First-principles data

## CoAg (P-6m2)
GGA-PBE results
unit cell volume: 29.23 Å³
number of formula units Z: 1

## HgTe (F-43m)
PET-MAD-S 1.6 (machine-learned potential) results
unit cell volume: 284.8 Å³
number of formula units Z: 4

## tetragonal As3Ga5N2 (I-4m2)
GGA-PBEsol results
unit cell volume (Z = 2): 347.7 Å³

## CsCl-type AgSc
GGA-PBEsol results
unit cell volume: 38.69 Å³
number of atoms in the cell: 2
volume per atom: 19.34 Å³

## trigonal silicon(IV) oxide (SiO2) (P-3m1)
r2SCAN+D3(BJ) results
unit cell volume (3 atoms): 27.92 Å³

## trigonal GaIO6Si (P312)
GGA-PBEsol results
unit cell volume (Z = 1): 90.37 Å³
volume per atom: 10.04 Å³

## monoclinic In2LaN5Sc2 (C2/m)
LDA results
unit cell volume (Z = 2): 255.3 Å³
volume per atom: 12.77 Å³

## cubic Be3CoSe4 (P-43m)
r²SCAN results
unit cell volume: 146.7 Å³
number of atoms in the cell: 8
volume per atom: 18.34 Å³